Computed values

Task: estimate the r2SCAN+rVV10 with HSE06 band edges result for P21212 Pd7Se4(100) on I-42m Cu2CdSnS4(103) (remark: this method failed a lab check: a barrier's change between two metals on one substrate).
Answer: barrier height Φ_Bn 0.42 eV and barrier height Φ_Bp 0.65 eV

Q: What does r2SCAN+rVV10 with HSE06 band edges give for hexagonal AlN(0001)A covered by hexagonal Er(0001) (remark: this method failed a lab check: a barrier's change between two metals on one substrate; 4f levels left out)?
A: The barrier height Φ_Bn is 2.88 eV and the barrier height Φ_Bp is 2.76 eV.

Task: estimate the r2SCAN+rVV10 with HSE06 band edges result for cubic CoAl2O4(100) covered by cubic Al(100), fit 2 (remark: this method failed a lab check: a barrier's change between two metals on one substrate).
Answer: barrier height Φ_Bn 2.35 eV and barrier height Φ_Bp 2.74 eV

Q: What does r2SCAN+rVV10 with HSE06 band edges give for C2/m Ni3Sn4(001) on Amm2 BaTiO3(100) (remark: this method failed a lab check: a barrier's change between two metals on one substrate)?
A: The barrier height Φ_Bn is 0.26 eV and the barrier height Φ_Bp is 3.25 eV.

Task: estimate the r2SCAN+rVV10 with HSE06 band edges result for P63/mmc Zr(0001) on Pnma CaSc2O4(100) (remark: this method failed a lab check: a barrier's change between two metals on one substrate).
Answer: barrier height Φ_Bn 1.29 eV and barrier height Φ_Bp 3.91 eV

Q: What does r2SCAN+rVV10 with HSE06 band edges give for monolayer GeS contacted by Zr(10-10) (remark: the sheet didn't stay whole; this method failed a lab check: a barrier's change between two contacts, against spectra)?
A: The barrier height Φ_Bn is 1.46 eV and the barrier height Φ_Bp is 0.939 eV.

Q: What does r2SCAN with HSE06 band edges give for α-Ga2O3(0001) contacted by IrGa (remark: this method failed its lab check)?
A: The barrier height Φ_Bn is 1.50 eV and the barrier height Φ_Bp is 3.12 eV.

Task: estimate the r2SCAN with HSE06 band edges result for GaN(10-10) contacted by IrSi (remark: this method failed its lab check).
Answer: barrier height Φ_Bn 0.92 eV and barrier height Φ_Bp 2.23 eV